{"compound": "CoSb₃P₆O₂₄", "space_group": "#1", "method": "r2SCAN+U", "E_VBM − E_VBM(opposite spin) [eV]": 0.10, "energy separation between the spin-up and spin-down conduction band minima [eV]": 1.48}
{"compound": "V₃CrLi₂O₈", "space_group": "#15", "method": "r2SCAN+U", "E_VBM − E_VBM(opposite spin) [eV]": 0.89, "energy separation between the spin-up and spin-down conduction band minima [eV]": 0.67}
{"compound": "Pu₃Na₄SbS₈", "space_group": "#166", "method": "r2SCAN", "E_VBM − E_VBM(opposite spin) [eV]": 0.86, "energy separation between the spin-up and spin-down conduction band minima [eV]": 0.50}
{"compound": "CrBeCe₃S₇", "space_group": "#173", "method": "r2SCAN", "E_VBM − E_VBM(opposite spin) [eV]": 1.21, "energy separation between the spin-up and spin-down conduction band minima [eV]": 0.11}
{"compound": "PuAc₂K₃S₆", "space_group": "#12", "method": "r2SCAN+rVV10", "E_VBM − E_VBM(opposite spin) [eV]": 1.51, "energy separation between the spin-up and spin-down conduction band minima [eV]": 0.70}
{"compound": "CsGeVI6", "space_group": "C2", "method": "r2SCAN+U+rVV10", "E_VBM − E_VBM(opposite spin) [eV]": 0.23, "energy separation between the spin-up and spin-down conduction band minima [eV]": 1.62}
{"compound": "RbGaUBr6", "space_group": "P-31c", "method": "r2SCAN+U", "E_VBM − E_VBM(opposite spin) [eV]": 0.26, "energy separation between the spin-up and spin-down conduction band minima [eV]": 0.99}
{"compound": "huntite-type cerium scandium borate", "method": "r2SCAN+U", "E_VBM − E_VBM(opposite spin) [eV]": 1.84, "energy separation between the spin-up and spin-down conduction band minima [eV]": 0.82}